Be3P2 (Cmmm), carriers: holes by HSE06 => minimum effective mass of holes over all directions at the HSE06 level 0.23 m₀, HSE06 hole effective mass along the heaviest direction 1.07 m₀, assured m*_DOS,h (HSE06) 0.67 m₀, valence-band N_v*K* at the HSE06 level 2.3, assured N_v*K* for holes (HSE06) 2.3, HSE06 minimum direct VB1–VB2 splitting near the VBM 0.02 eV